PET-OMat-S (machine-learned potential) gives Hf3 Mo1 N4 [Imm2] a unit cell volume of 179.4 Å³ and a number of atoms in the cell of 16.